First-principles data

formula  space group  method  result
CuClF  Pmmn  r2SCAN+U+rVV10  volume of the conventional unit cell (6 atoms) 104.0 Å³
KCoF4  C2/c  r2SCAN+U  volume of the unit cell (Z = 4) 330.5 Å³
Zn₃RbSb₃  Fmmm  r2SCAN+rVV10  volume of the unit cell (Z = 8) 1656 Å³
FeBe4B  R3m  DFT (LDA)  volume of the unit cell (hexagonal axes) 127.8 Å³; number of formula units Z 3; volume per atom 7.100 Å³
ZnAl2TaS6  P3m1  r2SCAN+rVV10  unit-cell volume 194.1 Å³; number of formula units Z 1; volume per atom 19.41 Å³
potassium hexafluorotantalate  P4₂/mcm  DFT-PBEsol  cell volume 274.4 Å³; number of atoms in the cell 16
Sn₁₀Ca₃Sr₃  C2  HSE12s  volume of the unit cell 971.3 Å³; number of atoms in the cell 32; volume per atom 30.35 Å³
NbTaP₂  Pc  MACE-MPA-0+D3(BJ) (machine-learned potential)  cell volume V 120.4 Å³; number of formula units Z 2; volume per atom 15.05 Å³
Ruddlesden-Popper Sr3Mo2O7  I4/mmm  DFT-PBE  unit cell volume (Z = 2) 328.3 Å³; volume per atom 13.68 Å³
Mo₆NaSe₈  R-3  GFN1-xTB (tight binding)  conventional cell volume (hexagonal axes, 45 atoms) 910.3 Å³
TlHg₂Ca₄KC₁₆  C2/m  r2SCAN+rVV10  cell volume V (Z = 2) 744.0 Å³
Zr₂SrBaO₆  I-42m  DFT-PBEsol  conventional cell volume 282.5 Å³; number of atoms in the cell 20
hexagonal zirconium monoxide  -  hybrid DFT (HSE06)  conventional cell volume 76.14 Å³; number of atoms in the cell 6
Bi3Sb  Pm  PET-OMAD-S (machine-learned potential)  cell volume (4 atoms) 133.5 Å³
BaPbTi2O6  P4/mmm  SevenNet-l3i5 (machine-learned potential)  cell volume 128.3 Å³; number of atoms in the cell 10; volume per atom 12.83 Å³
AlGaIn₂P₃As  Cm  DFT (r2SCAN)  unit-cell volume 376.7 Å³; number of formula units Z 2